We ran r²SCAN+rVV10 on Ge3Br2Cl4 (space group P-1) and found that its unit cell volume is 251.6 Å³, its number of formula units Z is 1 and its volume per atom is 27.96 Å³.
When 1T-ZrSe₂ is calculated with BEEF-vdW, the unit cell volume is 83.94 Å³, the number of atoms in the cell is 3 and the volume per atom is 27.98 Å³.
When YTiN2 (space group R-3m) is calculated with r2SCAN, the unit cell volume (hexagonal axes) is 140.6 Å³ and the number of atoms in the cell is 12.
When rhombohedral MgZnSn₂O₆ (space group #146) is calculated with PBE, the unit cell volume (hexagonal axes) is 354.6 Å³ and the number of formula units Z is 3.
When orthorhombic YSc₅Mg₆ (space group #71) is calculated with r2SCAN, the unit cell volume (Z = 2) is 577.0 Å³.
When tetragonal Ta₅W₃ (space group #123) is calculated with PBEsol, the unit cell volume is 134.4 Å³, the number of atoms in the cell is 8 and the volume per atom is 16.80 Å³.
We ran MACE-MPA-0 (machine-learned potential) on Y2GeSiO7 (space group Cm) and found that its unit cell volume (Z = 2) is 307.5 Å³.
We ran rev-vdW-DF2 on monoclinic AgNCO (space group #8) and found that its unit cell volume (32 atoms) is 457.7 Å³.
When double perovskite Ba₂ScSbO₆ is calculated with PBE, the unit cell volume (40 atoms) is 569.6 Å³ and the volume per atom is 14.24 Å³.
We ran r²SCAN+D4 on orthorhombic ThTeF₂ (space group #63) and found that its unit cell volume is 374.7 Å³ and its number of atoms in the cell is 16.
We ran PBEsol on Hf2Sn (space group I4/mmm) and found that its unit cell volume (Z = 2) is 126.6 Å³.
We ran r²SCAN+rVV10 on tetragonal K₂HgSnTe₄ (space group #121) and found that its unit cell volume is 543.4 Å³ and its number of atoms in the cell is 16.
We ran r2SCAN on tetragonal YPd₅Si (space group #123) and found that its unit cell volume is 114.2 Å³, its number of formula units Z is 1 and its volume per atom is 16.31 Å³.
We ran PBEsol on orthorhombic TaW₃ (space group #71) and found that its unit cell volume (8 atoms) is 128.7 Å³.
We ran SOGGA on monoclinic CdZn₄S₂Te₃ (space group #8) and found that its unit cell volume is 499.0 Å³ and its number of formula units Z is 2.
We ran r2SCAN on tetragonal Mn₅SiB₂ (space group #140) and found that its unit cell volume is 324.2 Å³ and its number of atoms in the cell is 32.
When rhombohedral PbZnSeTe (space group #160) is calculated with PBE, the unit cell volume (hexagonal axes) is 325.1 Å³, the number of atoms in the cell is 12 and the volume per atom is 27.09 Å³.
When antiperovskite Sc₃SnC is calculated with MS2, the unit cell volume (Z = 1) is 92.86 Å³.
When orthorhombic AgAl₃ (space group #63) is calculated with LDA, the unit cell volume is 255.5 Å³ and the number of formula units Z is 4.
When monoclinic CdAl₄As₂P₂S (space group #6) is calculated with PBEsol, the unit cell volume (20 atoms) is 442.9 Å³.
When cubic Na₃SbS₄ (space group #215) is calculated with r2SCAN, the unit cell volume is 229.0 Å³ and the number of atoms in the cell is 8.
We ran r2SCAN on cubic Gd₄Rh₇Pb₆ (space group #229) and found that its unit cell volume is 708.9 Å³, its number of formula units Z is 2 and its volume per atom is 20.85 Å³.
When orthorhombic Cu₂GeSSe₂ (space group #36) is calculated with PBEsol, the unit cell volume (24 atoms) is 480.0 Å³.
When K2NbRuO6 (space group P4/mmm) is calculated with MACE-MPA-0 (machine-learned potential), the unit cell volume (10 atoms) is 128.6 Å³.